Computed values

revTPSS run on K2Ca(CO3)2 (R-3m) finished: unit cell volume (hexagonal axes) = 464.0 Å³, number of formula units Z = 3
rev-vdW-DF2 run on CsHoZnTe3 (Cmcm) finished: volume of the conventional unit cell = 845.3 Å³, number of formula units Z = 4, volume per atom = 35.22 Å³
DFT-r2SCAN run on HfNiAl4 (No. 63) finished: unit cell volume (Z = 4) = 374.9 Å³
DFT-HSE06 run on Nb2Mn3Pt (No. 194) finished: unit cell volume (Z = 2) = 164.4 Å³
DFT-r2SCAN run on Hf2Ta3MoC6 (No. 164) finished: volume of the conventional unit cell (12 atoms) = 136.6 Å³
DFT-r2SCAN run on Co2CuGe2 (No. 51) finished: volume of the conventional unit cell (10 atoms) = 125.9 Å³
DFT-PBEsol run on Rh2AuGe (No. 123) finished: conventional cell volume (Z = 1) = 58.56 Å³
DFT-r2SCAN run on MgPb2ZnTe4 (No. 160) finished: unit cell volume (hexagonal axes) = 910.9 Å³, number of formula units Z = 3, volume per atom = 37.95 Å³